Computed values

We ran r2SCAN meta-GGA on LaPt2Sb2 [P4/nmm, #129] and found that its absorption cross section per particle volume (C_abs/V) for a small sphere immersed in water, 400 to 700 nm is 17 μm²/μm³ and its absorption cross section per particle volume (C_abs/V) for a small sphere immersed in water, 700 to 1350 nm is 7.0 μm²/μm³.
When CaYAuSi3 [Fmmm, #69] is calculated with r2SCAN meta-GGA, the absorption cross section per particle volume (C_abs/V) for a small sphere immersed in water, 400 to 700 nm is 13 μm²/μm³ and the absorption cross section per particle volume (C_abs/V) for a small sphere immersed in water, 700 to 1350 nm is 6.2 μm²/μm³.
When MgZrIr4Zn2 [P4/mmm] is calculated with r2SCAN meta-GGA, the absorption cross section per particle volume (C_abs/V) for a small sphere immersed in water, 400 to 700 nm is 13 μm²/μm³ and the absorption cross section per particle volume (C_abs/V) for a small sphere immersed in water, 700 to 1350 nm is 7.1 μm²/μm³.
When YPdGa4 [Cmcm, #63] is calculated with r2SCAN meta-GGA, the absorption cross section per particle volume (C_abs/V) for a small sphere immersed in water, 400 to 700 nm is 12 μm²/μm³ and the absorption cross section per particle volume (C_abs/V) for a small sphere immersed in water, 700 to 1350 nm is 3.7 μm²/μm³.
We ran r2SCAN meta-GGA on Zr2NbIr [P4/mmm, #123] and found that its absorption cross section per particle volume (C_abs/V) for a small sphere immersed in water, 400 to 700 nm is 13 μm²/μm³ and its absorption cross section per particle volume (C_abs/V) for a small sphere immersed in water, 700 to 1350 nm is 3.9 μm²/μm³.
When YMg2Au4Sn [R-3m, #166] is calculated with r2SCAN meta-GGA, the absorption cross section per particle volume (C_abs/V) for a small sphere immersed in water, 400 to 700 nm is 14 μm²/μm³ and the absorption cross section per particle volume (C_abs/V) for a small sphere immersed in water, 700 to 1350 nm is 4.2 μm²/μm³.
When Ta2NbW [P4/mmm, #123] is calculated with r2SCAN meta-GGA, the absorption cross section per particle volume (C_abs/V) for a small sphere immersed in water, 400 to 700 nm is 14 μm²/μm³ and the absorption cross section per particle volume (C_abs/V) for a small sphere immersed in water, 700 to 1350 nm is 5.1 μm²/μm³.
We ran r2SCAN meta-GGA on Sr2Pd4Zn3Ge [P-4m2, #115] and found that its absorption cross section per particle volume (C_abs/V) for a small sphere immersed in water, 400 to 700 nm is 29 μm²/μm³ and its absorption cross section per particle volume (C_abs/V) for a small sphere immersed in water, 700 to 1350 nm is 4.8 μm²/μm³.